{"compound": "tetragonal Zn3SSe2", "space_group": "I-4m2, no. 119", "system": "(100) surface plane, film thickness 7.8 Å", "method": "HISS+SOC", "remark": "doubtful: it includes the strain energy of another functional's geometry", "surface formation energy [J/m^2]": 0.43}
{"compound": "MgZn3S4", "space_group": "P-43m", "method": "r2SCAN+rVV10", "κ_L along a at 300 K (BTE, r2SCAN) [W m⁻¹ K⁻¹]": 20.81, "lattice thermal conductivity along the b axis at 300 K (BTE, r2SCAN) [W m⁻¹ K⁻¹]": 20.81, "lattice thermal conductivity along the c axis at 300 K (BTE, r2SCAN) [W m⁻¹ K⁻¹]": 20.81, "cutoff MFP giving half of the total lattice thermal conductivity at 300 K by the BTE with the r2SCAN meta-GGA [nm]": 280.8, "average LTC at 300 K excluding isotope scattering, from r2SCAN Boltzmann transport calculations [W m⁻¹ K⁻¹]": 21.79, "τ_4ph⁻¹/τ_tot⁻¹ for heat-carrying modes (r2SCAN-BTE, T = 300 K) [%]": 14.1}
{"compound": "monoclinic Ba3YInSb4", "space_group": "C2/m, no. 12", "method": "r²SCAN", "volumetric mass density [g/cm³]": 5.48, "energy relative to competing phases [meV/atom]": 79, "crystal binding energy relative to isolated atoms [eV atom⁻¹]": 3.65}
{"compound": "hexagonal Ba2InAlO5", "space_group": "P63/mmc, no. 194", "method": "HSE06", "electronic contribution to the dielectric constant": 3.35, "optical refractive index": 1.83, "Δn": 0.004, "reflectance R (hν < E_g)": 0.086, "electronic polarisability [Å³ per formula unit]": 15.4}
{"compound": "cubic Ta2CrOs", "space_group": "Fm-3m, no. 225", "method": "r²SCAN", "incompressibility [GPa]": 276}
{"compound": "BaWN3", "space_group": "P21/c", "method": "an optimally tuned hybrid (PBE-based)", "short-range HFX fraction α_SR (tuned) [%]": 13.7, "spread of the WF selected for tuning [Å²]": 2.47}
{"compound": "Ce2TaS6", "space_group": "P21/c", "method": "r²SCAN", "volume magnetization μ_0M [T]": 0.058, "spin polarisation P(E_F) [%]": 100}
{"compound": "rhombohedral Rb2BaOsO6", "space_group": "R-3, no. 148", "method": "r²SCAN", "calculated energy gap [eV]": 1.34}
{"compound": "film of orthorhombic CdP2(100) on cubic MnSe(100)", "method": "r2SCAN+rVV10 with HSE06 band edges", "valence band offset (CdP2 relative to MnSe) [eV]": -0.300, "conduction band offset (CdP2 relative to MnSe) [eV]": -0.380}
{"compound": "m-HfO2", "system": "aluminum–lithium defect pair (Al_{Hf}–Li_{i})", "method": "HSE06", "remark": "some electrons of Al_Hf–Li_i(-1) may be the host's own", "magnetic moment (q = -1) [μ_B]": 1}
{"compound": "Ni6Cu5Ge", "space_group": "Immm", "method": "r²SCAN", "interband ε_2 averaged over 800–2500 nm": 35}
{"compound": "triclinic C8H14CdO12", "space_group": "P-1, no. 2", "method": "r2SCAN+rVV10", "Cd 4d orbital occupancy per atom": 10, "occupied Cd 4d band center relative to the valence band maximum [eV]": -5.47, "H 1s orbital occupancy per atom": 0.5, "occupied H 1s band center relative to the valence band maximum [eV]": -6.15, "C 2p orbital occupancy per atom": 2.4, "occupied C 2p band center relative to the valence band maximum [eV]": -4.86}
{"compound": "orthorhombic Ra3SrO4", "space_group": "Cmmm, no. 65", "method": "PBEsol", "polycrystalline transverse sound velocity [km s⁻¹]": 2.115, "elastic-constant Debye temperature T_D [K]": 253.2}
{"compound": "hexagonal TiNi7", "space_group": "P-6m2, no. 187", "method": "PBEsol", "remark": "without LO-TO splitting", "highest optical phonon frequency at Γ [cm-1]": 299}
{"compound": "tetragonal ScGaGe2", "space_group": "I4/mmm, no. 139", "method": "r²SCAN", "Ga NQCC (absolute value) [MHz]": 33.6, "highest Ga NQR frequency [MHz]": 16.8, "zz component of the Ge electric-field-gradient tensor in its principal axis system [×10²¹ V/m²]": -7.03, "Ge-site field-gradient asymmetry parameter": 0.00, "Ge NQCC (absolute value) [MHz]": 33.3, "highest Ge NQR frequency [MHz]": 5.55}
{"compound": "In2ThSnTe4", "space_group": "P2/m", "method": "r2SCAN+rVV10", "energy separation ΔE to the next valence band [eV]": 1.02}